Simulation summary

Within r2SCAN+rVV10, yttrium monotelluride in P6₃/mmc, hexagonal is found to have a formation energy of -1.52 eV per atom.